crystal; space group; case; functional; result
GeIr2Ni2Si; P4mm; -; PET-OMat-S (machine-learned potential); bulk modulus K 215 GPa
C14H10S5; P-1; -; HSE; computed band gap 3.00 eV
KGdSiSe4; P21; -; r²SCAN+rVV10; asymptotic Curie temperature -0.46 K
Dy2O3; Ia-3; interstitial Dy; r²SCAN with HSE06 band edges; spectral width of the emission at room temperature (h⁺ capture, initial q = +2) 0.57 eV